Simulation summary

Within r2SCAN, La4C5 (Pbam) is found to have a mean imaginary dielectric constant ε₂ due to interband transitions at wavelengths of 800 to 2500 nm of 18. Within r2SCAN, Ti2NbPtN (P4/mmm) is found to have a mean imaginary dielectric constant ε₂ due to interband transitions at wavelengths of 800 to 2500 nm of 37. Ta2V (Cmcm) was studied in r2SCAN, where its mean imaginary dielectric constant ε₂ due to interband transitions at wavelengths of 800 to 2500 nm equals 48. Ta5Pd2 (I4/mmm) was studied in r2SCAN, where its mean imaginary dielectric constant ε₂ due to interband transitions at wavelengths of 800 to 2500 nm equals 41. Within r2SCAN, TiIr₆Zn₅ (Immm, orthorhombic) is found to have a mean imaginary dielectric constant ε₂ due to interband transitions at wavelengths of 800 to 2500 nm of 32. Within r2SCAN, Nb₂VSi₆ (C222, orthorhombic) is found to have a mean imaginary dielectric constant ε₂ due to interband transitions at wavelengths of 800 to 2500 nm of 16. CoPtGe2 (Pmc21) was studied in r2SCAN, where its mean imaginary dielectric constant ε₂ due to interband transitions at wavelengths of 800 to 2500 nm equals 15. AcRuAsH (P4/nmm, tetragonal) was studied in r2SCAN, where its mean imaginary dielectric constant ε₂ due to interband transitions at wavelengths of 800 to 2500 nm equals 8.3.